formula  space group  method  remark  result
InOCl  Pmmn  rVV10  -  conventional cell volume (6 atoms) 119.6 Å³; volume per atom 19.93 Å³
ZnAu$_3$  I4/mmm  vdW-DF-C09  -  conventional cell volume (8 atoms) 130.1 Å³; volume per atom 16.26 Å³
NaCl-type GaN  -  r²SCAN+SOC  -  conventional cell volume (Z = 4) 75.33 Å³; volume per atom 9.416 Å³
Fe$_2$PAsSe$_6$  Cm  rev-vdW-DF2  -  conventional cell volume (20 atoms) 411.7 Å³; volume per atom 20.58 Å³
PtSrSbAs  Amm2  r²SCAN  -  conventional cell volume 392.6 Å³; number of atoms in the cell 16; volume per atom 24.54 Å³
Ti$_3$SrCa$_2$O$_9$  Amm2  PET-MAD-S 1.6 (machine-learned potential)  -  conventional cell volume (Z = 2) 349.4 Å³
CeSi$_2$  P6/mmm  r²SCAN  -  conventional cell volume 59.01 Å³; number of formula units Z 1; volume per atom 19.67 Å³
Pd$_3$YSi  P4mm  r²SCAN  -  conventional cell volume 88.10 Å³; number of atoms in the cell 5
LuLiSe$_2$  R-3m  r²SCAN+rVV10  -  conventional cell volume (hexagonal axes) 261.3 Å³; number of atoms in the cell 12; volume per atom 21.77 Å³
Ta$_2$Hf  P6$_3$/mmc  r²SCAN  -  conventional cell volume (12 atoms) 236.4 Å³
MoW3  Immm  EAM (force field)  -  conventional cell volume 127.1 Å³; number of atoms in the cell 8; volume per atom 15.88 Å³
Ni$_2$CoWSi$_8$  P4mm  GFN1-xTB (tight binding)  doubtful: it relaxed to a cell whose proportions differ from the given one's by over 8%  conventional cell volume (12 atoms) 187.2 Å³
Sc4ZrRh5  P4/mmm  r²SCAN  -  conventional cell volume (Z = 1) 168.2 Å³
TaUO$_5$  C2/c  r²SCAN+U  -  conventional cell volume (28 atoms) 392.3 Å³; volume per atom 14.01 Å³
Cd6TeSSe4  Cm  MACE-MPA-0 (machine-learned potential)  -  conventional cell volume (Z = 2) 734.1 Å³
Na5Ni6As6  Cmm2  r²SCAN  -  conventional cell volume 635.1 Å³; number of formula units Z 2; volume per atom 18.68 Å³
SnNb$_3$  P6$_3$/mmc  PBE  -  conventional cell volume 155.2 Å³; number of formula units Z 2
SrN$_6$  I4/mcm  r²SCAN  -  conventional cell volume 424.5 Å³; number of atoms in the cell 28; volume per atom 15.16 Å³
In$_2$CoZr$_3$Hf$_3$  P-62m  PBEsol  -  conventional cell volume (9 atoms) 183.8 Å³
PdCa$_3$  Pnma  r²SCAN  -  conventional cell volume (16 atoms) 503.8 Å³
Cu$_3$Co  P4/mmm  PBEsol  -  conventional cell volume (4 atoms) 44.75 Å³; volume per atom 11.19 Å³
ScCs$_2$FrF$_6$  I4/m  r²SCAN+SOC  -  conventional cell volume (Z = 2) 448.2 Å³; volume per atom 22.41 Å³
Zn$_3$AsI$_3$  Pmm2  r²SCAN+rVV10  -  conventional cell volume (7 atoms) 212.0 Å³
InAuMgS$_2$  P2$_1$/m  r²SCAN+rVV10  -  conventional cell volume (Z = 14) 1438 Å³
RhNbTaTi  F-43m  r²SCAN  -  conventional cell volume (Z = 4) 258.1 Å³
Hf2AsON  P3m1  r²SCANh  -  conventional cell volume 72.70 Å³; number of formula units Z 1
Zn$_4$HgS$_3$Se$_2$  Imm2  HSE06  -  conventional cell volume 446.8 Å³; number of atoms in the cell 20
InCuPt$_2$  Pmmm  PBEsol  -  conventional cell volume (Z = 1) 60.70 Å³; volume per atom 15.18 Å³
Ru$_3$NbTaLa  I4/mmm  r²SCAN  -  conventional cell volume (24 atoms) 430.9 Å³
Pt$_2$Fe$_3$  I4/mmm  PET-OMat-S (machine-learned potential)  -  conventional cell volume (Z = 2) 134.9 Å³
AlGa3PAs3  Pm  SevenNet-l3i5 (machine-learned potential)  -  conventional cell volume 183.1 Å³; number of formula units Z 1
Al$_2$Ru$_3$  P-6m2  LDA  -  conventional cell volume 74.82 Å³; number of atoms in the cell 5